Calculated properties

crystal	space group	theory	remark	result
Ni3Co2	C2/c, #15	DFT (LDA)	another spin order may be lower	magnetic moment 5.48 μB per formula unit
La4CrGa6Ge6	Im-3m, #229	DFT-PBE	another spin order may be lower	total spin moment 1.73 μB per formula unit
scheelite-type CaWO4	-	hybrid DFT (HSE06)	-	net magnetic moment 0.00 μB per formula unit
Ba2RuTaO6	P4/mmm, #123	DFT-PBEsol	another spin order may be lower	magnetic moment per formula unit 0.85 μB
Mn7O8	I4/mmm, #139	r2SCAN+U	-	total magnetic moment 0.00 μB/formula unit
K2TlV3F12	R-3m, #166	PBE+U	another spin order may be lower	net magnetic moment 5.99 μB/formula unit
MgHg3Te4	P-43m	r2SCAN+rVV10	-	total spin moment 0.00 μB/formula unit
CsAsTeO6	P312, #149	hybrid DFT (HSE06)	-	magnetic moment 0.00 μB/formula unit
CsTlTeS2	Cc, #9	r2SCAN+rVV10	-	net moment 0.00 μB/formula unit
FeAl3Si2	Pbcn, #60	DFT (r2SCAN)	-	magnetic moment 0.00 μB/formula unit
Na3Al2(PO4)3	Ia-3d, #230	DFT (r2SCAN)	-	total magnetic moment 0.00 μB per formula unit
Zr6Pd2Au	I4/mmm, #139	DFT (r2SCAN)	-	magnetic moment per formula unit 0.00 μB
CoCuIn2	P-6m2, #187	SCAN	another spin order may be lower	magnetic moment per formula unit 1.34 μB
LiHS	Fdd2, #43	DFT (r2SCAN)	-	total spin moment 0.00 μB/formula unit
SOCl2	P21/c, #14	r2SCAN+D4	-	net magnetic moment 0.00 μB per formula unit
FeSn2	Fmmm, #69	LDA (VWN)	-	net magnetisation per formula unit 0.00 μ_B
Li3Ru3PdO8	R-3m	DFT (LDA)	another spin order may be lower	magnetic moment 3.0 μB/formula unit
KTlHfCl6	Pc, #7	HSEsol	-	magnetic moment 0.00 μB per formula unit
alpha-GaO(OH)	Pnma	HSEsol	-	total magnetic moment per formula unit 0.00 μB
quartz (SiO2)	P3221, #154	DFT (r2SCAN)	-	net magnetic moment 0.00 μB per formula unit
MgCoNi2N	P4/mmm, #123	DFT (LDA)	another spin order may be lower	total spin moment per formula unit 1.25 μB
Cs2Cu2CrTe4	C2/m, #12	hybrid DFT (HSE06)	-	total spin moment 2.80 μB per formula unit
Cr3C2	Pnma, #62	r2SCANh	in its own antiferromagnetic order	magnetic moment per formula unit 0.00 μB
C10H6CuN6O8	P-1	r2SCAN+rVV10	-	total spin moment per formula unit 0.00 μB